Computed values

According to PBEsol+DMFT, Mo$_{2}$Si [P$\bar{3}$1m] has an electronic specific heat coefficient of 3.117 mJ/(mol K²).

According to PBEsol+DMFT, a (110)-oriented AlFe$_{3}$Si$_{2}$ surface [P4/mmm] (3.9 Å film) has an electronic specific heat coefficient of 96.66 mJ/(mol K²).